Ti₂SrBaO₆ in P4/mmm
functional: DFT-PBEsol
unit-cell volume: 122.4 Å³
number of atoms in the cell: 10

Zn₃Mg₂Se₄Te in Imm2
functional: DFT-PBEsol
unit-cell volume (20 atoms): 499.6 Å³

ZnNaAs in F-43m
functional: AM05
unit-cell volume (Z = 4): 243.9 Å³
volume per atom: 20.32 Å³

gamma-MoC in P-6m2
functional: SCAN
unit-cell volume: 20.60 Å³
number of formula units Z: 1

MoNi3Ge2Si2 in Pm
functional: DFT-PBE
unit-cell volume (Z = 1): 110.4 Å³

CdAuNaSiS₂Se₂ in P1
functional: DFT (r2SCAN)
unit-cell volume (Z = 1): 196.0 Å³

Sn₂Ag₃Ni₃ in Pmm2
functional: DFT (LDA)
unit-cell volume: 118.3 Å³
number of atoms in the cell: 8

V2CSn in R-3m
functional: DFT (LDA)
unit-cell volume (hexagonal axes): 156.5 Å³
number of atoms in the cell: 12

Y3ScS4 in Pm-3m
functional: DFT (r2SCAN)
unit-cell volume: 162.7 Å³
number of formula units Z: 1
volume per atom: 20.34 Å³

NbZr₂ScC₄ in Imma
functional: DFT (r2SCAN)
unit-cell volume: 396.7 Å³
number of atoms in the cell: 32
volume per atom: 12.40 Å³

Cd2ZnS2Te in Imm2
functional: hybrid DFT (HSE06)
unit-cell volume (12 atoms): 318.4 Å³
volume per atom: 26.53 Å³

In₂CdSiAs₂P₂ in Fmm2
functional: PET-OMAD-S (machine-learned potential)
unit-cell volume: 783.4 Å³
number of formula units Z: 4

Al₂GaInN₄ in P3m1
functional: DFT-PBE
unit-cell volume: 97.63 Å³
number of formula units Z: 1

HfCuBaO₄ in I4mm
functional: DFT-PBEsol
unit-cell volume (14 atoms): 184.0 Å³

Ca2MgWN4 in Pmn21
functional: DFT (r2SCAN)
unit-cell volume (Z = 2): 246.2 Å³

Fe₃Pd₃Co in R3m
functional: DFT (r2SCAN)
unit-cell volume (hexagonal axes, Z = 3): 280.9 Å³
volume per atom: 13.38 Å³

AgPtSr₂As₂ in P-6m2
functional: DFT-PBEsol
unit-cell volume: 142.2 Å³
number of formula units Z: 1

TlTe in R3m
functional: r2SCAN+rVV10
unit-cell volume (hexagonal axes): 445.7 Å³
number of atoms in the cell: 12

Al₂NP in P3m1
functional: PET-OMat-S (machine-learned potential)
unit-cell volume: 60.98 Å³
number of atoms in the cell: 4

ordered YAs₀.₅Sb₀.₅ in P3m1
functional: DFT-PBEsol
unit-cell volume (8 atoms): 212.6 Å³

AlYO₃ in R-3c
functional: DFT (r2SCAN)
unit-cell volume (hexagonal axes, Z = 6): 302.8 Å³

KNbO3 in Pm-3m
functional: DFT-PBE
unit-cell volume: 65.48 Å³
number of formula units Z: 1

Bi₂TaLa₃Sb₃ in P6₃/mcm
functional: r2SCAN+rVV10
unit-cell volume (Z = 2): 512.1 Å³

VSn₈Pb₂₃Te₃₂ in Cm
functional: r2SCAN+rVV10
unit-cell volume (Z = 2): 4276 Å³
volume per atom: 33.41 Å³